- Cu6Pd12Sb (R-3, No. 148): r2SCAN+rVV10 bandwidth of hyperbolic dispersion 0.00 eV, chroma C* 5, color coordinate L* 82, color coordinate a* 0.00, b* value 5, minimum ħω_p over polarizations 3.63 eV
- IrLaCa2Sr (P4/mmm, No. 123): r2SCAN meta-GGA bandwidth of hyperbolic dispersion 0.00 eV, chroma C* 10, color coordinate L* 80, color coordinate a* -1, b* value 10, minimum ħω_p over polarizations 2.33 eV
- Ta5As4 (I4/m, No. 87): r2SCAN+rVV10 bandwidth of hyperbolic dispersion 0.00 eV, chroma C* 3, color coordinate L* 75, color coordinate a* 0.00, b* value 3, minimum ħω_p over polarizations 2.31 eV
- Ti2GeSi3 (C222_1, No. 20): r2SCAN meta-GGA bandwidth of hyperbolic dispersion 0.00 eV, chroma C* 2, color coordinate L* 76, color coordinate a* 0.00, b* value 2, minimum ħω_p over polarizations 4.93 eV
- Ta4Sr3KO12 (P-6m2, No. 187): r2SCAN meta-GGA bandwidth of hyperbolic dispersion 0.00 eV, chroma C* 5, color coordinate L* 43, color coordinate a* 5, b* value -1, flat-surface solar absorptance 81 %